Simulation summary

[GGA-PBEsol] Be3Hg2ZnS6 (P3m1): unit cell volume (12 atoms) = 219.5 Å³
[vdW-DF3-opt2] Ge3S3Se2Te (P3m1): unit cell volume (9 atoms) = 196.4 Å³
[r2SCAN+U] Y11W12O45(BO3) (Cm): unit cell volume (144 atoms) = 1835 Å³
[r²SCAN] Ba4Sn11OsO16 (P1): unit cell volume = 627.5 Å³, number of atoms in the cell = 32
[PET-MAD-S 1.6 (machine-learned potential)] CuGaTe2 (R3m): unit cell volume (hexagonal axes, Z = 3) = 331.2 Å³
[r²SCAN] Mo5Cu (P4/mmm): unit cell volume (6 atoms) = 90.04 Å³
[r2SCAN+rVV10] Pd2PtAs6 (P2_1/c): unit cell volume = 647.6 Å³, number of atoms in the cell = 36
[r²SCAN] Li2SbNbO6 (P4/m): unit cell volume (10 atoms) = 112.1 Å³, volume per atom = 11.21 Å³
[MACE-MPA-0 (machine-learned potential)] Ta3NbO10 (Pm): unit cell volume = 200.4 Å³, number of atoms in the cell = 14
[PET-OMat-S (machine-learned potential)] Co7AuIn4 (P-6m2): unit cell volume (12 atoms) = 181.3 Å³
[r²SCAN] LaAgOSe (P4/nmm): unit cell volume (8 atoms) = 160.6 Å³
[GGA-PBEsol] Tl2HgBr4 (C2/m): unit cell volume = 460.8 Å³, number of atoms in the cell = 14